DFT results

At the r2SCAN+SOC level, CoMg2LaCa (P4/mmm, tetragonal) shows an orbital magnetic moment of cobalt with spins along c of 0.054 μB and a local orbital moment on Co for spin quantisation along the a axis of 0.030 μB.

At the r2SCAN+rVV10 shifted to the HSE06 gap level, C34H22S4 (C2/m) shows a refractive index in the long-wavelength limit of 2.48, an electronic contribution to the dielectric constant of 6.16, an optical anisotropy Δn in the long-wavelength limit of 1.167, a birefringence at 589 nm of 3.288 and a photon energy at which the direct absorption coefficient reaches 1 μm⁻¹ of 1.25 eV.

According to r2SCAN with HSE06 band edges, a cerium substitutional on gallium in zinc-blende GaAs has a donor level (+1/0) above Ev of 0.26 eV and a donor level (+1/0) below Ec of 1.09 eV.

According to r2SCAN+U, Ni2ZnCdF8 (Cmmm, orthorhombic) has a magnetization M of 0.0 μB/atom.

At the r2SCAN level, Bi2Pd8Mn (Immm, orthorhombic) shows a Mn 3d orbital occupancy per atom of 5.4, an occupied Mn 3d band center relative to the Fermi level of -3.07 eV, a Pd 4d orbital occupancy per atom of 9.4, an occupied Pd 4d band center relative to the Fermi level of -2.72 eV, a Bi 6s orbital occupancy per atom of 1.7 and an occupied Bi 6s band center relative to the Fermi level of -11.40 eV.

At the r2SCAN level, ZnIn2TiO6 (R3) shows a Zn 3d orbital occupancy per atom of 9.9, an occupied Zn 3d band centre relative to the VBM of -4.28 eV, an In 5s orbital occupancy per atom of 0.5, an occupied In 5s band centre relative to the VBM of -4.97 eV, an In 5p orbital occupancy per atom of 0.7 and an occupied In 5p band centre relative to the VBM of -3.38 eV.

According to PBEsol, ordered AlAs0.75Sb0.25 (P3m1, trigonal) has an elastic stiffness constant C13 of 33.44 GPa, an elastic stiffness constant C33 of 136.6 GPa, an elastic stiffness constant C44 of 27.88 GPa, a Poisson's ratio (Voigt–Reuss–Hill average) of 0.276, a theoretical Vickers hardness (Hv, empirical model) of 5.252 GPa and a polycrystalline longitudinal sound velocity of 5.385 km/s.

At the r2SCAN+rVV10 level, R-3m MoB2(10-14) on P21/c Ba2Bi2O5(100) (remark: this method failed a lab check: work of separation) shows an ideal work of separation of 1.47 J/m^2.

At the r2SCAN+SOC level, FrGa(SO4)2 (P-3) shows a valence-band spin splitting of 0.00 meV, a valence-band linear Rashba/Dresselhaus spin-splitting coefficient of 0.00 eV Å, a conduction-band spin splitting of 0.00 meV and a SOC-induced spin-splitting parameter α (conduction band) of 0.00 eV Å.

According to r2SCAN, GaInHf4N2 (P-6m2, hexagonal) has a mean atomic volume of 16 Å^3/atom.

According to r2SCAN, Al3Rh2Mn (P4/mmm, tetragonal) (-1.5% equibiaxial strain in (001)) has a lowest zone-center optical phonon frequency (negative if imaginary) of 120.6 cm-1.

At the r2SCAN level, the (112) surface of Ta4FeGa (P4/mcc) shows a work function of 4.2 eV.

According to HSE06, Ge vacancy in BaGe4O9 (P321) (site 6g at 0.15 0.66 0.59) has a donor level (+1/0) above Ev of 2.11 eV, a donor level (+1/0) below Ec of 3.09 eV, a transition level (0/-2) above Ev of 3.04 eV and a transition level (0/-2) below Ec of 2.16 eV.

At the r2SCAN+SOC level, AuPdZr4 (I422, tetragonal) shows a mean atomic volume of 21 Å^3/atom.

At the r2SCAN+U level, a (100)-oriented perovskite CrTlO3 surface (top layer 2 O, then TlO) shows an E − E_VBM of occupied surface states of 0.17 eV and a mean tensile surface stress (τ11 + τ22)/2 of 1.0 N/m.

According to r2SCAN, Cu4EuP3 (P4/mmm, tetragonal) has a shear modulus of 57.1 GPa, an E of 146 GPa, a Poisson's coefficient ν of 0.28, a mass per unit volume of 6.94 g cm⁻³, a bulk modulus of elasticity of 111 GPa and an A^U of 0.37.

At the the study of adsorption in BEEF-vdW (on RPBE's structures) level, a (112)-oriented Pd5ZrSi surface (P4/mmm, tetragonal) (slab: large) shows a Bayesian error estimate σ for the adsorption energy of oxygen (BEEF-vdW) of 0.17 eV.

According to r2SCAN with HSE06 band edges, a phosphorus substitutional on nitrogen in AlN (Fm-3m, cubic) has a N_unpaired (q = +1) of 1 and a N_unpaired (q = 0) of 0.00.

According to r2SCAN, AuCa3Sr (Pm-3m, cubic) has a main component Vzz of the EFG tensor at Sr of 0.00 ×10²¹ V/m² and a main component Vzz of the EFG tensor at Au of 0.00 ×10²¹ V/m².

According to r2SCAN shifted to the HSE06 gap, Na3PS3 (P213, cubic) has a photon energy at which the direct absorption coefficient reaches 10 μm⁻¹ of 3.60 eV, a linear absorption coefficient (direct transitions, 589 nm) of 0.00 per μm and an ideal solar cell efficiency for a 0.5 μm thick absorber with direct absorption only of 0.9 %.

According to r2SCAN+SOC, free holes in SnAgSbS4 (Imma, orthorhombic) (remark: The undoped crystal's own electrons and holes change the coefficient by 10 μV/K or more up to 10²⁰ per cm³ at 300 K, up to 10²⁰ at 600 K and up to 10²¹ at 900 K, and the second set's often at heavier doping and lower temperature too. Those values, of which some even have their sign reversed, hang on the gap, and on giving electrons and holes the same relaxation time. r2SCAN usually makes a gap too narrow. HSE06 gives these bands a gap of 0.43 eV) has a peak relaxation-time-normalized power factor at 300 K of 17 ×10¹⁰ W/(m K² s), a peak relaxation-time-normalized power factor at 600 K of 37 ×10¹⁰ W/(m K² s) and a peak relaxation-time-normalized power factor at 900 K of 41 ×10¹⁰ W/(m K² s).

According to r2SCAN+SOC, electrons in Te2SO7 (Pmn21) has a Seebeck coefficient at 300 K and a carrier concentration of 1e+18 cm⁻³ of -602 μV/K, a Seebeck coefficient at 300 K and a carrier concentration of 1e+19 cm⁻³ of -405 μV/K, a Seebeck coefficient at 300 K and a carrier concentration of 1e+20 cm⁻³ of -222 μV/K and a Seebeck coefficient at 300 K and a carrier concentration of 1e+21 cm⁻³ of -89 μV/K.

According to r2SCAN, Ca3ZnGe5O14 (P321) (remark: without LO-TO splitting) has a highest Γ-point phonon frequency of 837 cm-1.

According to r2SCAN, Ga4N3P (P3m1, trigonal) has a mean atomic volume of 13 Å^3/atom.

At the r2SCAN+rVV10 level, Ca2NiIr (R3m) shows a Drude plasma energy ħΩ_p of 2.83 eV, an rms Fermi velocity ⟨v_F²⟩^(1/2) of 2.92 ×10⁵ m/s, an electrical resistivity times electron MFP of 21.6 ×10⁻¹⁶ Ω m², a smallest principal plasma frequency of 2.39 eV, a largest principal plasma frequency of 3.02 eV and a ρλ along the most favorable axis of 16.7 ×10⁻¹⁶ Ω m².

At the r2SCAN level, Cu3VTeS3 (R3m) (at 300 K) shows a wavenumber below which modes carry 50% of the heat in a polycrystal with 100 nm grains of 51 cm-1 and a wavenumber below which modes carry 90% of the heat in a polycrystal with 100 nm grains of 78 cm-1.

At the r2SCAN+rVV10 level, MnNiTeS (R3m, rhombohedral) shows a shear modulus of 10.6 GPa, an E of 29.2 GPa, a Poisson's coefficient ν of 0.37, a mass per unit volume of 5.52 g cm⁻³, a bulk modulus of elasticity of 32.3 GPa and an A^U of 2.5.

According to r2SCAN+rVV10 with HSE06 band edges, a tin vacancy defect in Sn2PaK3S6 (C2/m, monoclinic) has a transition level (0/-2) above Ev of 0.38 eV and a transition level (0/-2) below Ec of 1.68 eV.

According to r2SCAN, Fe3PtP4 (Pm) has a stiffness matrix element C46 of -9.8 GPa.

According to r2SCAN+SOC, free holes in Pd3Rb2S4 (Fmmm, orthorhombic) (remark: The undoped crystal's own electrons and holes change the coefficient by 10 μV/K or more up to 10¹⁸ per cm³ at 900 K, and the second set's often at heavier doping and lower temperature too. Those values hang on the gap, and on giving electrons and holes the same relaxation time. r2SCAN usually makes a gap too narrow. HSE06 gives these bands a gap of 2.20 eV) has a peak relaxation-time-normalized power factor at 300 K of 8.2 ×10¹⁰ W/(m K² s), a peak relaxation-time-normalized power factor at 600 K of 13 ×10¹⁰ W/(m K² s) and a peak relaxation-time-normalized power factor at 900 K of 14 ×10¹⁰ W/(m K² s).

At the r2SCAN level, LaZrPt (P4/nmm) shows an Im ε_inter at ħω = 3 eV of 9.2 and an Im ε_inter at ħω = 5 eV of 9.7.

At the r2SCAN level, RuB (Immm, orthorhombic) shows a vibrational contribution to the free energy at 50 K of 72 meV/atom, a vibrational contribution to the free energy at 100 K of 71 meV/atom, a vibrational contribution to the free energy at 200 K of 64 meV/atom, a vibrational contribution to the free energy at 298 K of 51 meV/atom, a vibrational contribution to the free energy at 600 K of -27 meV/atom and a vibrational contribution to the free energy at 1000 K of -184 meV/atom.